First-principles data

crystal & symmetry & method & result \\
\hline
rhombohedral In$_{3}$AlO$_{6}$ & R3, no. 146 & r2SCAN+rVV10 & cell volume (hexagonal axes) 343.0 Å³; number of formula units Z 3 \\
hexagonal BaNi$_{2}$Ga & P6$_{3}$/mmc, no. 194 & HSE06 & cell volume 166.3 Å³; number of atoms in the cell 8; volume per atom 20.79 Å³ \\